DFT results

Na2MnIn2O6 (#12); r2SCAN+U; energy separation to the next valence band of the same spin: 0.04 eV
Nd2Mn3Sb4S12 (P-1); DFT (r2SCAN); energy separation to the next valence band of the same spin: 0.09 eV
K2TlCeCl6 (#14); r2SCAN+U; energy separation to the next valence band of the same spin: 0.00 eV; energy distance to the opposite-spin VBM: 1.49 eV
RbMnBr2F (#123); r2SCAN+U+rVV10; energy separation to the next valence band of the same spin: 0.06 eV
Mg14ZnNiO16 (Pmmm); r2SCAN+U; energy separation to the next valence band of the same spin: 0.35 eV
CeSeF (#129); DFT (r2SCAN); energy separation to the next valence band of the same spin: 1.00 eV
YCrTeO6 (#163); r2SCAN+U; energy separation to the next valence band of the same spin: 0.00 eV
KTl2NpBr6 (#14); r2SCAN+rVV10; energy separation to the next valence band of the same spin: 0.00 eV; energy distance to the opposite-spin VBM: 1.51 eV
Pr3RuO7 (#38); DFT (r2SCAN); energy separation to the next valence band of the same spin: 0.01 eV
V2O3F3 (#5); r2SCAN+U; energy separation to the next valence band of the same spin: 0.00 eV
LiMoO2 (#166); r2SCAN+U; energy separation to the next valence band of the same spin: 0.10 eV
KLiMnBr4 (#11); r2SCAN+U+rVV10; energy separation to the next valence band of the same spin: 0.33 eV
Rb2CeCuCl8 (P-1); r2SCAN+rVV10; energy separation to the next valence band of the same spin: 0.09 eV
Ca2CrF6 (#136); r2SCAN+U; energy separation to the next valence band of the same spin: 0.00 eV
CsNaWF6 (P-31c); r2SCAN+U; energy separation to the next valence band of the same spin: 0.00 eV
Li2VF6 (#136); r2SCAN+U; energy separation to the next valence band of the same spin: 0.00 eV; energy distance to the opposite-spin VBM: 2.32 eV
Na2Cr2HfS6 (C2/m); DFT (r2SCAN); energy separation to the next valence band of the same spin: 0.00 eV
Li2Mn2Cl7 (C2/m); r2SCAN+U+rVV10; energy separation to the next valence band of the same spin: 0.01 eV
KFeVS3 (#11); DFT (r2SCAN); energy separation to the next valence band of the same spin: 0.08 eV
TaVO4 (#13); r2SCAN+U; energy separation to the next valence band of the same spin: 0.00 eV
AuCrS2 (R3m); DFT (r2SCAN); energy separation to the next valence band of the same spin: 0.00 eV
NaCm(SeO4)2 (#2); DFT (r2SCAN); energy separation to the next valence band of the same spin: 0.01 eV
Sr12Ti8O27 (#2); r2SCAN+U; energy separation to the next valence band of the same spin: 0.00 eV
TlGdSe4 (#125); r2SCAN+rVV10; energy separation to the next valence band of the same spin: 0.00 eV